Simulation summary

crystal; symmetry; functional; energy release (−ΔE) on reactive uptake of O2 [eV per molecule]; first-step O2 uptake by mass [%]
Mo3Se2S4; No. 63; r2SCAN; 4.11; 7.7